First-principles data

DFT (r2SCAN) gives V₂Co₃Rh₃ (Pmmm) a G-modulus of 108 GPa, a Young's modulus (Y) of 278 GPa, a Poisson coefficient of 0.28, a calculated density of 9.77 g/cm^3, a hydrostatic bulk modulus of 213 GPa and a universal anisotropy index A^U of 1.6.
r2SCAN+rVV10 gives sodium lutetium sulfide (NaLuS₂) (R3̄m) a G-modulus of 38 GPa and a Young's modulus (Y) of 94 GPa.
DFT (r2SCAN) gives half-Heusler YAuSn (F4̄3m) a G-modulus of 45.8 GPa, a Young's modulus (Y) of 117 GPa, a Poisson coefficient of 0.28, a calculated density of 8.95 g/cm^3, a hydrostatic bulk modulus of 89.0 GPa and a universal anisotropy index A^U of 0.04.
DFT (r2SCAN) predicts that Y₂In₃Ge₃ (Pmmm) has a G-modulus of 25.2 GPa, a Young's modulus (Y) of 67.4 GPa, a Poisson coefficient of 0.34, a calculated density of 6.91 g/cm^3, a hydrostatic bulk modulus of 69.5 GPa and a universal anisotropy index A^U of 0.21.